Computed values

NaSc₆RuI₁₂ (sodium scandium ruthenium iodide) (space group No. 148) | r2SCAN+rVV10 | unit cell volume (hexagonal axes, Z = 3) 1988 Å³
WMoSi₄ (tungsten molybdenum silicide) (space group No. 12) | PET-MAD-S 1.6 (machine-learned potential) | unit cell volume 159.6 Å³ | number of formula units Z 2
CSi3 (space group P-4m2) | GFN1-xTB (tight binding) | unit cell volume 64.14 Å³ | number of atoms in the cell 4
Ag₃POTe₃ (space group No. 8) | HSE06 | unit cell volume 443.3 Å³ | number of atoms in the cell 16